Calculated properties

IrAsF6 (space group R-3) by DFT-r2SCAN (remark: without LO-TO splitting) → maximum zone-center phonon frequency (no LO-TO splitting) 563 cm⁻¹
CsNiRhCl6 (space group P-31m), +3% shear strain between [11-20] and [1-100] by DFT-PBEsol → largest local spin magnetic moment μ<sub>spin</sub> 1.213 Bohr magnetons, elastic strain energy -0.696 meV/atom, σ<sub>shear</sub> 0.213 GPa
CrTa3(PO4)6 (space group R3) by r2SCAN+U → valence band edge splitting ΔE<sub>v</sub> between spin channels 0.83 eV, opposite-spin conduction band edge above the CBM 0.03 eV
La10Sn4N3 (space group I4/mmm) by DFT-r2SCAN → bare Drude plasma energy 2.77 eV, smallest eigenvalue of the unscreened plasma frequency tensor 1.60 eV, lowest-energy plasmon 11.25 eV, solar energy absorption of an opaque layer 53 %, daylight transmittance of a 10 nm film 33 %, width of the hyperbolic frequency range 0.00 eV
KHgAsO<sub>4</sub> (space group I-4) by DFT-r2SCAN → magnitude of the As quadrupole coupling constant 12.1 MHz, maximum arsenic nuclear quadrupole resonance (NQR) frequency 6.03 MHz, principal EFG component V<sub>zz</sub> at the O site 12.9 ×10²¹ V/m², asymmetry parameter η of the O EFG tensor 0.40, magnitude of the O quadrupole coupling constant 8.02 MHz, maximum oxygen nuclear quadrupole resonance (NQR) frequency 2.34 MHz
Ag(OH)F (space group P2<sub>1</sub>2<sub>1</sub>2<sub>1</sub>) by DFT-r2SCAN → electron DOS effective mass 1.3 m₀, N<sub>c</sub> at 300 K 3.6e+19 cm^-3, E(next same-spin CB) − E(lowest CB) 0.44 eV, effective mass of a hole (m*<sub>h</sub>) 1.8 m₀, valence-band density-of-states effective mass 3.4 m₀, valence band effective density of states N<sub>v</sub> at 300 K 1.6e+20 cm^-3
KCoFe(PO<sub>4</sub>)<sub>2</sub> (space group P2<sub>1</sub>/c) by DFT-HSE06 → largest sphere-integrated Fe moment magnitude 3.98 Bohr magnetons, largest sphere-integrated Co moment magnitude 2.61 Bohr magnetons, largest sphere-integrated O moment magnitude 0.10 Bohr magnetons
Ni<sub>3</sub>CuN (space group Pm-3m) by DFT-r2SCAN → Ni 3d electron count per atom (filled states) 8.7, mean energy of the filled nickel 3d states measured from the Fermi level -1.95 eV, Cu 3d electron count per atom (filled states) 9.8, mean energy of the filled copper 3d states measured from the Fermi level -2.27 eV, N 2p electron count per atom (filled states) 4.3, mean energy of the filled nitrogen 2p states measured from the Fermi level -7.02 eV
Sc3AlN4 (space group P2/m), -0.75% biaxial strain in the (100) plane by DFT-PBEsol → mean atomic volume 10.4 Å^3/atom
K2Au2ThTe4 (space group C2/m) by r2SCAN+rVV10 shifted to the HSE06 gap → n(589 nm) at 15° from c 3.19, refractive index n at 35° from [100] (λ = 589 nm) 3.51, n<sub>b</sub>(589 nm) 3.94
Ag<sub>2</sub>ZnSnS<sub>4</sub>(103)/HfSiO<sub>4</sub>(101) by r2SCAN+rVV10 → W<sub>sep</sub> 1.20 J/m^2, shortest nearest-neighbor distance across the interface 2.10 Å, interfacial dipole shift 1.79 eV
P21/c HfO2(11-1) on C2/c Y2SiO5(10-1) by r2SCAN+rVV10 with HSE06 band edges → hole barrier from HfO<sub>2</sub> into Y<sub>2</sub>SiO<sub>5</sub> 0.464 eV, electron barrier from Y<sub>2</sub>SiO<sub>5</sub> into HfO<sub>2</sub> -0.431 eV
barium scandium ruthenium oxide (Ba2ScRuO6) (space group Fm-3m, no. 225) by DFT-r2SCAN (remark: not the ground state) → mean atomic volume 13.5 Å^3/atom
Co<sub>3</sub>O<sub>4</sub>(110)/GaAs(110) by r2SCAN+rVV10 → W<sub>sep</sub> 1.35 J/m^2, shortest nearest-neighbor distance across the interface 1.91 Å, interfacial dipole shift -0.144 eV
MgSe (space group R3m) by DFT-PBEsol → mean atomic volume 26.2 Å^3/atom
Y<sub>3</sub>Co<sub>3</sub>Sn (space group Cmcm) by DFT-r2SCAN → speed of sound (shear waves, polycrystal) 2.176 km s⁻¹, Θ<sub>D</sub> (elastic) 265.9 K
CaB<sub>3</sub>C<sub>3</sub> (space group R32) by DFT-r2SCAN → formation energy from the elements -0.20 eV/atom
rock-salt SrO (space group Fm-3m), Li on Sr's site by r2SCAN with HSE06 band edges (remark: further charges may be stable) → charge-state transition level (-/0) referenced to the VBM 0.96 eV, charge-state transition level (-/0) under the CBM 3.84 eV
Nb4Ir5In (space group P4/mmm) by DFT-r2SCAN → bare Drude plasma energy 6.37 eV, smallest eigenvalue of the unscreened plasma frequency tensor 5.61 eV, lowest-energy plasmon 13.08 eV, solar energy absorption of an opaque layer 38 %, daylight transmittance of a 10 nm film 13 %, width of the hyperbolic frequency range 0.00 eV
Pd3Pt2Al (space group Cmmm) by DFT-r2SCAN → modulus of rigidity 64.9 GPa, Young's modulus (Y) 177 GPa, Poisson ratio (ν) 0.36, density ρ 13.9 g/cm3, bulk modulus under hydrostatic loading 212 GPa, elastic anisotropy (universal index) 0.94
Ti<sub>2</sub>N<sub>2</sub>S (space group P-3m1), no spin by vdW-DF-cx → density ρ 4.34 g/cm3, density of states at the Fermi energy 0.053 per eV per atom
MgMn<sub>3</sub>Se<sub>3</sub>Te (space group P3m1) by DFT-PBEsol (remark: not the ground state) → lowest zone-center optical phonon frequency (negative if imaginary) 30.30 cm⁻¹
InGa<sub>3</sub>AlN<sub>5</sub> (space group R3m) by SevenNet-l3i5 (machine-learned potential) → lowest zone-center optical phonon frequency (negative if imaginary) 67.50 cm⁻¹
Na<sub>8</sub>TiAs<sub>4</sub> (space group Fd-3m) by DFT-r2SCAN → calculated energy gap 1.58 eV